Simulation summary

At the r²SCAN with HSE06 band edges level, a hafnium interstitial (Hf(i)) in HfO8Zr3 in I-42m (remark: further charges may be stable) shows a donor level (+1/0) above Ev of 4.41 eV and a donor level (+1/0) below Ec of 1.41 eV.
At the r2SCAN level, Pb2Cd2S3Te in Cm (-0.8% uniaxial strain along [010]) shows a cell volume per atom of 26.1 Å^3/atom.
At the HSE06 + SOC level, p-type carriers in O3SnSr in Imma shows a maximum S²σ/τ at 300 K of 26 ×10¹⁰ W/(m K² s), a maximum S²σ/τ at 600 K of 48 ×10¹⁰ W/(m K² s) and a maximum S²σ/τ at 900 K of 58 ×10¹⁰ W/(m K² s).
At the r²SCAN+rVV10 level, F-43m NiMnSb(110) on Pm-3m VTc(110) shows a work of interfacial separation of 4.15 J/m^2, a minimum atom–atom distance between film and substrate of 2.46 Å and a ΔΦ (film relative to the substrate) of -0.327 eV.
According to r2SCAN, α-NaO3V (calculated at 300 K) has a median speed of heat-carrying phonons along the lowest-κ direction of 1.7 km s⁻¹.
According to HSE06, Na7NbP4 in Pmn21 has a computed bandgap energy of 1.90 eV.
At the r²SCAN+rVV10 level, KLiTe3U in Cmcm shows a K 3p orbital occupancy per atom of 6.0, a barycentre of the filled part of the K 3p band referenced to the valence band edge Ev of -13.96 eV, a U 6d orbital occupancy per atom of 2.5, a U 5f orbital occupancy per atom of 2.9, a barycentre of the filled part of the U 5f band referenced to the valence band edge Ev of -0.63 eV and a Te 5s orbital occupancy per atom of 1.7.
At the r²SCAN+rVV10 level, Br4I2K2Zr in C2/m shows a barycentre of the filled part of the Br 4p band referenced to the valence band edge Ev of -1.75 eV.
At the r²SCAN+rVV10 level, CsS8Ta4 in R-3m shows an ε2^inter(0.5 eV) of 3.4, an ε2^inter(0.75 eV) of 7.3, an ε2^inter(1 eV) of 3.8, an ε2^inter(1.25 eV) of 4.2, an ε2^inter(1.5 eV) of 5.7 and an ε2^inter(2 eV) of 2.1.
According to r²SCAN with HSE06 band edges, carbon on the oxygen site (C(O)) in triclinic B2Mg2O5 (Wyckoff position 2i (0.06, 0.86, 0.3), at the chemical potential limit that most favours the defect) (remark: further charges may be stable) has a defect formation energy E^f for a mid-gap Fermi level of 3.35 eV.
At the PBEsol level, BaCuInSn2 in Imm2 shows a frequency of the lowest Γ-point optical mode (negative values denote imaginary frequencies) of 47.35 cm-1, an EPC constant λ of 0.333 and an average distance an electron travels between collisions at 300 K of 10.30 nm.
According to r²SCAN + SOC, p-type carriers in S2TlTm in R-3m has a maximum S²σ/τ at 300 K of 3.1 ×10¹⁰ W/(m K² s), a maximum S²σ/τ at 600 K of 8.3 ×10¹⁰ W/(m K² s) and a maximum S²σ/τ at 900 K of 15 ×10¹⁰ W/(m K² s).
At the r²SCAN+rVV10 level, a fcc Ag(100)/hexagonal Sr(10-10) stack, fit 4 shows a work of interfacial separation of 1.53 J/m^2, a minimum atom–atom distance between film and substrate of 2.88 Å and a ΔΦ (film relative to the substrate) of 1.67 eV.
At the r2SCAN level, Si5Sr3 in Cmcm shows a bulk modulus B0 of 47 GPa.
According to HSE06, Cd3MgZn4Zr4 in I4mm has a computed bandgap energy of 0.00 eV.
According to r²SCAN+rVV10, a film of Pt(001) on CaF2(111) (remark: this method failed a lab check: a work of adhesion's change between two substrates) has a work of separation (WoS) of 0.52 J/m^2, a metal–substrate work of adhesion Wa (not exceeding 2σ_metal) of 0.52 J/m^2 and a contact angle of 142 deg.
At the r²SCAN+rVV10 level, CrSeS in P63mc (at 300 K) shows a median speed of heat-carrying phonons along the lowest-κ direction of 1.4 km s⁻¹ and a median phonon lifetime (heat-carrying modes, minimum-κ direction) of 60 ps.
According to r²SCAN, for the best-conducting or the mean polarisation, cubic perovskite BaMoO3 in Pm-3m has an energy ħω_pl of the lowest plasma resonance (highest-conductivity or mean polarisation) of 2.33 eV.
At the r2SCAN level, N8SiZr5 in R-3m (remark: doubtful: the cell and its end members may not have kept one structure) shows an E_mix (ref. Si3N4 and Zr3N4, both Fd-3m) of 183.5 meV atom⁻¹.
At the r2SCAN level, Li2SbSe3 in C2/m shows a reflectivity at 450 nm of 32 %, a reflectivity at 550 nm of 23 %, a reflectivity at 633 nm of 27 % and a reflectivity at 650 nm of 28 %.
According to r2SCAN, NiScZn5 in P4/mmm has a real part of the dielectric function at 633 nm of -7.6 and an ε″(633 nm) of 17.
At the r2SCAN level, Co2MgV in P4/mmm shows a λ_dip (reflectance) of 510 nm and a reflectance at the dip of 53 %.
According to r²SCAN+rVV10, amorphous SiBOx (Si:B = 65:35) (remark: a learned potential made the glass) has a density ρ of 2.08 g/cc.
According to r2SCAN, Al2GaInO6 in C2/c has a net spin moment of 0.00 μ_B/atom.